DFT results

* As1 O1 Si1 U1 in Pmmn, orthorhombic: HSE06 computed bandgap 0.0 eV